| Compound | Symmetry | Method | Result |
|---|---|---|---|
| barium palladium iridium oxide (BaPdIrO6) | P312 | r2SCAN | percent expansion of the a axis for 1% volume expansion 0.21; % change in c per 1% change in cell volume 0.59 |
| fct FePt | - | r2SCAN | percent expansion of the a axis for 1% volume expansion 0.34; % change in c per 1% change in cell volume 0.33 |
| BCr3O6 | Pnma | r2SCAN+U | percent expansion of the a axis for 1% volume expansion 0.37; axial strain ε_b (%) at a volume strain of 1% 0.33; % change in c per 1% change in cell volume 0.29 |
| Fe2H3O9P3 | P6_3/m | r2SCAN+U | percent expansion of the a axis for 1% volume expansion 0.46; % change in c per 1% change in cell volume 0.08 |
| Ni2SiO4 | Pnma | r2SCAN+U | percent expansion of the a axis for 1% volume expansion 0.42; axial strain ε_b (%) at a volume strain of 1% 0.36; % change in c per 1% change in cell volume 0.22 |
| zinc gallium aluminum oxide (ZnGaAlO4) | Imma | r2SCAN | percent expansion of the a axis for 1% volume expansion 0.36; axial strain ε_b (%) at a volume strain of 1% 0.32; % change in c per 1% change in cell volume 0.32 |